DFT-PBEsol gives ZnAg2Mg in Fm-3m, No. 225 a product of λ and the phonons' mean square energy of 65 meV² and a logarithmic mean energy of the phonons that couple of 10.4 meV. DFT (r2SCAN) gives Nb4RbO5F in P4/mmm, No. 123 a product of λ and the phonons' mean square energy of 294 meV² and a logarithmic mean energy of the phonons that couple in r2SCAN of 29.8 meV.